First-principles data

Within r²SCAN+rVV10 with HSE06 band edges, a Ge dopant on a P site in indium phosphide (Δμ at the growth limit of lowest defect ΔH_f) (remark: further charges may be stable) is found to have a formation energy with Fermi level at valence band top (charge 0) of 1.30 eV and a formation energy with Fermi level at valence band top (charge -1) of 1.54 eV.